Bi₂O₃ (No. 167) | MACE-MPA-0 (machine-learned potential) | unit cell volume (hexagonal axes, 30 atoms) 510.1 Å³